DFT results

1. Zn3MoO5 (space group P63/mmc): r²SCAN maximum local moment m<sub>max</sub> 0.96 μ_B, magnetisation μ<sub>0M</sub> 0.00 T, absolute spin polarisation at the Fermi level 0.00 %, min(E<sub>non</sub>-FM) − E<sub>FM</sub> -15 meV per magnetic atom